r²SCAN+rVV10 gives monoclinic Na3NpPu2Se6 (space group C2/m, monoclinic) a net magnetic moment of 1.17 μB per atom.
hybrid DFT (HSE06) gives monoclinic Si2Te3 (space group C2/c, monoclinic) a net magnetic moment of 0.00 μB per atom.
DFT (r2SCAN) gives tetragonal RuRh4Pt4 (space group I4/mmm, tetragonal) a net magnetic moment of 0.24 μB per atom.
DFT (PBEsol) gives rhombohedral Li13Mg3Pd5Ge5Te3 (space group R3m, rhombohedral) a net magnetic moment of 0.00 μB per atom.
DFT (r2SCAN) predicts that triclinic KRhHF6 (space group P1, triclinic) has a net magnetic moment of 0.11 μB per atom.
hybrid DFT (HSE06) predicts that trigonal SrMg2N2 (space group P-3m1, trigonal) has a net magnetic moment of 0.00 μB per atom.
DFT (r2SCAN) gives cubic VCrFe6 (space group Pm-3, cubic) a net magnetic moment of 1.39 μB per atom.
DFT (r2SCAN) predicts that monoclinic Li2Pb3PuS6 (space group C2/m, monoclinic) has a net magnetic moment of 0.00 μB per atom.